{"compound": "Cmcm TlI(010) on Fm-3m Cs2PtCl6(110)", "method": "r2SCAN+rVV10", "work of separation [J/m²]": 0.17, "shortest distance across [Å]": 3.29, "interface dipole [eV]": -0.16}
{"compound": "Cd(0001) on ZrSiO₄(100) (zircon structure)", "method": "r2SCAN+rVV10", "remark": "this method failed a lab check: a work of adhesion's change between two substrates", "work of separation [J/m²]": 0.49, "work of adhesion (at most twice the metal's surface energy) [J/m²]": 0.49, "contact angle [degrees]": 86}
{"compound": "cubic Si(100)/tetragonal BaMoO₄(001)", "method": "r2SCAN+rVV10", "work of separation [J/m²]": 0.98, "shortest distance across [Å]": 1.75, "interface dipole [eV]": 1.43}
{"compound": "cubic CdF₂(110)/orthorhombic Sc₂Se₃(001)", "method": "r2SCAN+rVV10", "work of separation [J/m²]": 1.25, "shortest distance across [Å]": 2.05, "interface dipole [eV]": -1.31}
{"compound": "4H SiC(112̄0)/orthorhombic AlGaN₂(100) [wurtzite (11-20)], fit 2", "method": "r2SCAN+rVV10", "work of separation [J/m²]": 4.53, "shortest distance across [Å]": 1.78, "interface dipole [eV]": 1.16}
{"compound": "TaN(101̄1) [P6̄m2]/orthorhombic CoB(110)", "method": "r2SCAN+rVV10", "work of separation [J/m²]": 4.98, "shortest distance across [Å]": 2.03, "contact potential [eV]": -1.10}
{"compound": "cubic AlAs(111)B/rhombohedral Al₂O₃(0001), fit 2", "method": "r2SCAN+rVV10", "work of separation [J/m²]": 1.91, "shortest distance across [Å]": 1.79, "interface dipole [eV]": 0.854}
{"compound": "tetragonal TiGa₃(112)/TiAl3-type NbGa₃(112)", "method": "r2SCAN+rVV10", "work of separation [J/m²]": 3.25, "shortest distance across [Å]": 2.63, "contact potential [eV]": -0.230}
{"compound": "face-centered cubic Pt(111)/trigonal NiTe₂(0001)", "method": "r2SCAN+rVV10", "work of separation [J/m²]": 2.26, "shortest distance across [Å]": 2.55, "contact potential [eV]": 1.12}
{"compound": "hexagonal Hf(101̄1)/cubic ZnTe(110)", "method": "r2SCAN+rVV10", "remark": "this method failed a lab check: work of separation", "work of separation [J/m²]": 2.06}
{"compound": "tetragonal SrGa₄(101)/delafossite PtCoO₂(011̄2)", "method": "r2SCAN+rVV10", "work of separation [J/m²]": 2.12, "shortest distance across [Å]": 1.95, "contact potential [eV]": -0.97}
{"compound": "hexagonal InN(101̄0)/rhombohedral Ba₃Nb₂O₈(0001)", "method": "r2SCAN+rVV10", "work of separation [J/m²]": 0.99, "shortest distance across [Å]": 2.23, "interface dipole [eV]": 3.18}
{"compound": "bcc Cs(110)/rhombohedral TlBiS₂(101̄4)", "method": "r2SCAN+rVV10", "remark": "this method failed a lab check: work of separation", "work of separation [J/m²]": 0.591}
{"compound": "R-3m RbLuS2(10-14) on I4/mmm Sm2O2Te(103)", "method": "r2SCAN+rVV10", "work of separation [J/m²]": 1.24, "shortest distance across [Å]": 2.15, "interface dipole [eV]": -0.626}
{"compound": "R-3m RbTbS2(0001) on R-3m Bi2Se3(0001)", "method": "r2SCAN+rVV10", "work of separation [J/m²]": 0.29, "shortest distance across [Å]": 3.67}
{"compound": "F-43m InAs(110) on F-43m ZnTe(110)", "method": "r2SCAN+rVV10", "work of separation [J/m²]": 1.11, "shortest distance across [Å]": 2.42, "interface dipole [eV]": -0.0772}
{"compound": "bct In(001)/trirutile MgSb₂O₆(100)", "method": "r2SCAN+rVV10", "remark": "this method failed a lab check: work of separation", "work of separation [J/m²]": 1.19}
{"compound": "Fm-3m Au(111) on Im-3m Li(100)", "method": "r2SCAN+rVV10", "work of separation [J/m²]": 2.29, "shortest distance across [Å]": 2.46, "contact potential [eV]": 2.25}
{"compound": "α-CaF₂(110)/tetragonal MgAs₄(100)", "method": "r2SCAN+rVV10", "work of separation [J/m²]": 0.563, "shortest distance across [Å]": 1.94, "interface dipole [eV]": -1.22}
{"compound": "zinc-blende BN(100)/orthorhombic PdSe₂(001)", "method": "r2SCAN+rVV10", "work of separation [J/m²]": 0.494, "shortest distance across [Å]": 2.17, "interface dipole [eV]": 0.605}
{"compound": "rhombohedral LaCuO₂(011̄2)/rhombohedral RbSmSe₂(112̄0)", "method": "r2SCAN+rVV10", "work of separation [J/m²]": 1.05, "shortest distance across [Å]": 2.28, "interface dipole [eV]": -0.74}
{"compound": "PbFCl-type LaSF(101)/α-NaFeO2-type KBiS₂(101̄1)", "method": "r2SCAN+rVV10", "work of separation [J/m²]": 0.434, "shortest distance across [Å]": 2.76, "interface dipole [eV]": 1.86}
{"compound": "P6/mmm TaB2(0001) on P42/mnm MoO2(101)", "method": "r2SCAN+rVV10", "work of separation [J/m²]": 3.88, "shortest distance across [Å]": 1.97}
{"compound": "Cu(111) on CdF2(111) (fluorite structure)", "method": "r2SCAN+rVV10", "remark": "this method failed a lab check: a work of adhesion's change between two substrates", "work of separation [J/m²]": 0.80, "work of adhesion (at most twice the metal's surface energy) [J/m²]": 0.80, "contact angle [degrees]": 125}